Calculated properties

PBEsol predicts that Ga₂Al₅P₄Bi₃ in R3m has a density of electronic states g(E) within roughly 0.4 eV on either side of the Fermi level of 0.144 states/eV per atom.
r²SCAN+rVV10 shifted to the HSE06 gap predicts that Cs₄AuH₃ in Pmmm has a computed offset of the absorption onset above the band gap of 0.29 eV, a lowest photon energy with direct absorption coefficient α_dir ≥ 10 μm⁻¹ of 3.37 eV, a linear absorption coefficient (direct transitions, 589 nm) of 0.00 per μm and a theoretical maximum power conversion efficiency of a 0.5 μm thick solar cell from direct absorption of 9.2 %.
r2SCAN gives LiBeP in P4/nmm a slope of Eg versus pressure of -10.0 meV/GPa, a computed change in band gap per unit volumetric strain of 0.64 eV, a computed slope of the minimum direct gap vs. ln(V/V0) of -0.44 eV and a bulk modulus of elasticity of 63.7 GPa.
r2SCAN gives Sc₃PtGa₃Ge₂ in P6̄2m a ρλ along the worst axis of 22.2 ×10⁻¹⁶ Ω m².
r2SCAN predicts that CaMgPd in Pnma has an atomic volume of 22.4 Å³ per atom.
r²SCAN with HSE06 band edges gives a Se_As center in skutterudite cobalt triarsenide in Im3̄ (in the growth that favours it most) (remark: further charges may be stable) a defect formation energy E^f for a mid-gap Fermi level of 0.79 eV.
r2SCAN gives copper dissolved at low concentration in monoclinic Ni₄B₃ (remark: it replaces Ni) an enthalpy of solution at saturation of 0.35 eV and a volume change of 1.1 Å³ per solute atom.
r2SCAN gives SrIn₂N₂ in P6₃/mmc (at 600 K) an a-axis κph within one 100 nm crystallite of 5.4 W/m-K, an intragranular κ_lat along the b axis (grain size 100 nm) of 5.4 W/m-K and a phonon thermal conductivity in the c direction inside one 100 nm grain of 3.2 W/m-K.